DFT results

Within r2SCAN with HSE06 band edges, a lithium self-interstitial in Li$_{2}$PtH$_{6}$ (Fm-3m, No. 225) (in equilibrium with the phases into which the crystal would decompose) is found to have a formation energy with Fermi level at valence band top (charge +1) of -2.55 eV and a formation energy with Fermi level at valence band top (charge 0) of 1.31 eV. AgPdTe$_{3}$ (P-1, No. 2) was studied in r2SCAN+rVV10, where its electrons per atom (filled shells, Te 5p) equals 4.2 and its band centre from the Fermi level (filled shells, Te 5p) equals -3.19 eV. LiTaO$_{2}$F$_{2}$ (P2$_{1}$/c, No. 14) was studied in r2SCAN meta-GGA, where its hole mass (at 2° from c) equals 3.4 m_e, its hole mass (along b) equals 9.0 m_e and its hole mass (at 2° from the normal to the bc plane) equals 35 m_e. Within r2SCAN meta-GGA, BiPtO$_{3}$ (P2$_{1}$/m, No. 11) is found to have an energy above hull of 54 meV/atom, a cohesive energy of 4.22 eV/atom, a density of 11.4 g/cm³ and a formation energy with spin-orbit coupling of -0.840 eV/atom. Hf$_{3}$Mn$_{2}$Cu (P4/mmm, No. 123) was studied in r2SCAN meta-GGA, where its volume equals 17.6 Å³ per atom. Within r2SCAN+rVV10 with HSE06 band edges, Pnma NiGe(001) on P4/mbm KAlF4(001) (remark: this method failed a lab check: a barrier's change between two metals on one substrate) is found to have an electron barrier of 5.53 eV and a hole barrier of 4.17 eV. an AuSn (10-11) [P6$_{3}$/mmc]/RuSi (100) [P2$_{1}$3] stack was studied in r2SCAN+rVV10 with HSE06 band edges (remark: this method failed a lab check: a barrier's change between two metals on one substrate), where its electron barrier equals 0.43 eV. Within r2SCAN meta-GGA, Zn4SSe2Te (Pmm2) is found to have a lowest optical phonon at the zone centre (negative if imaginary) of 53.54 cm⁻¹. Within PET-MAD-S 1.6 (machine-learned potential), NbMoCr3C2 (Cm) (+2% uniaxial strain along [001]) is found to have a volume of 10.9 Å³ per atom. Within r2SCAN meta-GGA, Ca$_{2}$Pd$_{2}$ZnAl (Ibam, No. 72) is found to have a colour CIELAB (L*) of 89, a colour CIELAB (a*) of -3, a colour CIELAB (b*) of 13 and a colour CIELAB (C*) of 13. Within r2SCAN meta-GGA, Sr$_{2}$MgPt$_{4}$Ga$_{3}$ (P-4m2, No. 115) is found to have an interband ε2 (3 eV) of 7.7 and an interband ε2 (5 eV) of 5.3. NaAlW$_{2}$O$_{8}$ (C2/c, No. 15) was studied in r2SCAN meta-GGA, where its energy above hull equals 20 meV/atom, its cohesive energy equals 6.13 eV/atom, its density equals 5.40 g/cm³ and its formation energy with spin-orbit coupling equals -2.513 eV/atom.